DFT results

With DFT (r2SCAN), we obtain for NaCuNpSe3 (space group Cmcm, orthorhombic) an abs(C_Q) for Cu of 2.59 MHz and a maximum copper nuclear quadrupole resonance (NQR) frequency of 1.40 MHz.
Calculations on hole-type charge carriers in Mg3Te2Se (space group Cc, monoclinic) with r²SCAN with spin–orbit coupling yield a Seebeck coefficient at 900 K and a carrier concentration of 1e+18 cm⁻³ of 728 μV/K, a Seebeck coefficient at 900 K and a carrier concentration of 1e+19 cm⁻³ of 530 μV/K, a Seebeck coefficient at 900 K and a carrier concentration of 1e+20 cm⁻³ of 333 μV/K and a Seebeck coefficient at 900 K and a carrier concentration of 1e+21 cm⁻³ of 144 μV/K.
Calculations on Co2PdSiO4 (space group Fmm2, orthorhombic) (-1.5% equibiaxial strain in (001)) with hybrid DFT (HSE06) yield a highest spin magnetic moment among all atomic sites of 2.623 μB.
With DFT (PBEsol), we obtain for SrGeNb2O8 (space group C2/m) (-1% biaxial strain in the (001) plane) a theoretical minimum direct energy gap of 4.136 eV.
With r²SCAN, from the optical spectrum, we obtain for MgZr2N3 (space group Immm, orthorhombic) a free-carrier plasma energy of 5.05 eV.
Calculations on Co2Al (space group Cmcm) with DFT (r2SCAN) yield an elastic modulus c44 of 47.4 GPa, an elastic modulus c55 of 156 GPa and an elastic modulus c66 of 147 GPa.
With HISS, we obtain for a (100) slab of BaIrRhP2 (space group I-4m2, tetragonal) (5.9 Å slab) (remark: doubtful: the cells may differ in a second way, such as a distortion that only some of them made, so their differences needn't come from the stated change) a work function of 4.24 eV.
Calculations on a (001) slab of Y3ZnN (space group Pnma, orthorhombic) with DFT (r2SCAN) yield a work function of 2.55 eV.
Calculations on the (11-20) surface of K2LiAlH6 (space group R-3m) with DFT (r2SCAN) yield a specific surface energy of 0.42 J/m2.
Calculations on the (001) surface of HfZr2CN2 (space group I4/mmm) (13.8 Å film) with DFT (LDA) yield a work function of 2.53 eV.
Calculations on K3Zn2CoF9 (space group P-3m1, trigonal) with r²SCAN+U yield a hole effective mass in the ab plane of 42 m_e.
Calculations on Ta3Mn2Rh (space group P4/mmm, tetragonal) with DFT (r2SCAN) yield a manganese electric field gradient (V_zz) of 0.49 ×10²¹ V/m², an EFG asymmetry parameter η at the Mn site of 0.00, an abs(C_Q) for Mn of 3.93 MHz, a maximum manganese nuclear quadrupole resonance (NQR) frequency of 1.18 MHz, a rhodium electric field gradient (V_zz) of -2.85 ×10²¹ V/m² and an EFG asymmetry parameter η at the Rh site of 0.00.
Calculations on CoIrGaAl (space group F-43m) with DFT (r2SCAN) yield an average volume of cobalt atoms by Bader partitioning of 12.8 Å3, an average volume of iridium atoms by Bader partitioning of 23.1 Å3, an average volume of gallium atoms by Bader partitioning of 10.6 Å3 and an average volume of aluminum atoms by Bader partitioning of 4.7 Å3.
Calculations on V2RuN (space group R3m, rhombohedral) with DFT (r2SCAN) yield a bare plasma frequency ω_pl of 4.06 eV, an RMS Fermi velocity of 3.74 ×10⁵ m/s, a ρ_0λ product of 12.2 ×10⁻¹⁶ Ω m², a smallest principal plasma frequency of 3.64 eV, a maximum plasma frequency of 4.26 eV and a figure of merit ρλ along the optimal transport axis of 11.6 ×10⁻¹⁶ Ω m².
Calculations on Ba4PtTi3O12 (space group R-3m, rhombohedral) with DFT (r2SCAN) yield a theoretical E_gap of 2.01 eV.
With r²SCAN, for the best-conducting or the mean polarisation, we obtain for CaHg2Bi (space group I4/mmm) (remark: above a zero of ε1 at 1.36 eV that is too damped to count) an E_pl of the lowest plasmon mode (best-conducting or average polarization) of 7.10 eV.
With DFT (r2SCAN), we obtain for MnScInAlO6 (space group P3m1, trigonal) a ρ_calc of 5.13 g/cc, a ΔE vs. competing phases of 37 meV/atom and an atomisation energy per atom of 5.78 eV atom⁻¹.
Calculations on C16H8Cl2N6NiO4 (space group P-1) with r²SCAN+rVV10 shifted to the HSE06 gap yield a RI at 589 nm (vibration direction 28° from a) of 1.68, a refractive index n at 28° from [010] (λ = 589 nm) of 2.19 and a refractive index at 8° from [001] at a wavelength of 589 nm of 2.37.
With DFT (r2SCAN), we obtain for Sr3Mo2N6 (space group Imm2) a mean force-constant self-term for Sr of 109 N/m, a mean force-constant self-term for Mo of 653 N/m and a mean force-constant self-term for N of 229 N/m.
Calculations on a pair made of a F substitutional on O and a B substitutional on Mg in rock-salt magnesium oxide with DFT (r2SCAN) (remark: B_Mg–F_O can rearrange into a lower defect) yield a (2+/1+) thermodynamic transition level above the valence band edge of 4.25 eV, a (1+/0) thermodynamic transition level above the valence band edge of 4.83 eV and a (0/1-) thermodynamic transition level above the valence band edge of 5.26 eV.
With DFT (PBEsol), we obtain for double perovskite Ba2ScSbO6 (+0.75% equibiaxial strain in (001)) an elastic strain energy of 1.467 meV/atom and an average in-plane normal stress (+ tensile, − compressive) of 2.249 GPa.
With DFT (r2SCAN), we obtain for Re2Al (space group I4/mmm) a density of states at the Fermi energy of 0.46 per eV per atom.
With r²SCAN+D3(BJ), we obtain for CTe2 (carbon ditelluride) (space group Pbcn, orthorhombic) (at 0.5 GPa) a cell volume per atom of 32.8 A^3/atom.
Calculations on the (101) surface of YNiB4 (space group I4/mmm) (ending in NiB2 over Y) with DFT (r2SCAN) yield a work function of 3.25 eV.
With DFT (r2SCAN), we obtain for Ti2MoCo (space group Fm-3m) a 3d-projected electron count per Ti site in the occupied bands of 2.9, an occupied Ti 3d band center relative to the Fermi level of -1.69 eV, a 4d-projected electron count per Mo site in the occupied bands of 5.7, an occupied Mo 4d band center relative to the Fermi level of -1.64 eV, a 3d-projected electron count per Co site in the occupied bands of 7.9 and an occupied Co 3d band center relative to the Fermi level of -1.75 eV.
With DD-RSH-CAM, we obtain for Li on Sr's site in orthorhombic SrSnO3 (space group Pnma) a (1+/0) thermodynamic transition level above the valence band edge of 1.53 eV, a (1+/0) thermodynamic transition level below the conduction band edge of 3.32 eV, a (0/1-) thermodynamic transition level above the valence band edge of 1.65 eV and a (0/1-) thermodynamic transition level below the conduction band edge of 3.20 eV.
With Eliashberg theory (on r²SCAN's linear response, with PBEsol's spin-orbit correction), we obtain for Hf2Al3 (space group Fdd2, orthorhombic) a Sommerfeld constant from r2SCAN with any spin-orbit coupling correction included of 7.25 mJ/(mol K²), an anisotropic Eliashberg Tc with the r2SCAN functional (incl. SOC correction, if any) of 0.0 K, a λ_e-ph of 0.33, a superconducting critical temperature T_c from the isotropic Eliashberg equations of 0.0 K, a product λ⟨ω²⟩ of EPC constant and mean square phonon frequency in r2SCAN, with any SOC correction of 168 meV² and an Allen-Dynes logarithmic average frequency ω_ln (r2SCAN, any SOC correction included) of 15.8 meV.
Calculations on C12H18N6O (space group C2/c) with r²SCAN+rVV10 yield an electron effective mass m_n* (density of states) of 10 m_e, a conduction band effective density of states N_c at 300 K of 8e+20 cm^-3, an energy separation between the two lowest conduction bands of 0.00 eV, a hole mass of 2.0 m_e, a valence band DOS mass of 4.8 m_e and an effective density of states in the valence band at 300 K of 2.6e+20 cm^-3.
Calculations on NiAg3 (space group I4/mmm, tetragonal) with PET-OMat-S (machine-learned potential) yield a cell volume per atom of 15.9 A^3/atom.
With DFT (r2SCAN), we obtain for Li4CuOsO6 (space group C2, monoclinic) a local magnetic moment on Cu of -0.83 μB and a local magnetic moment on Os of 1.16 μB.
With DFT (r2SCAN), we obtain for CoCrN2 (space group R3m, rhombohedral) a 3d-projected electron count per Co site in the occupied bands of 7.4, an occupied Co 3d band center relative to the Fermi level of -2.56 eV, a 3d-projected electron count per Cr site in the occupied bands of 4.4, an occupied Cr 3d band center relative to the Fermi level of -3.07 eV, a 2p-projected electron count per N site in the occupied bands of 4.2 and an occupied N 2p band center relative to the Fermi level of -5.04 eV.
With DFT (r2SCAN), we obtain for Sc8GeTe4Se3 (space group R-3m, rhombohedral) an average volume of scandium atoms by Bader partitioning of 12.1 Å3, an average volume of germanium atoms by Bader partitioning of 31.6 Å3, an average volume of tellurium atoms by Bader partitioning of 37.2 Å3 and an average volume of selenium atoms by Bader partitioning of 30.2 Å3.